Simulation summary

BaCuO$_{4}$ [P$\bar{1}$] by r²SCAN -> modulus of rigidity 17.6 GPa, Young's modulus 47.1 GPa, Poisson's ratio ν 0.34, density 4.91 g/cm3, bulk modulus 44.8 GPa, universal anisotropy 3.6
ordered Cs$_{0.8}$K$_{0.2}$F [I4] by r²SCAN -> density 4.335 g/cm3, average distance from each atom to its closest neighbor 2.811 Å, a 9.292 Å, unit-cell parameter c 5.906 Å, d$_{avg}$ (K site to first-shell neighbours) 2.709 Å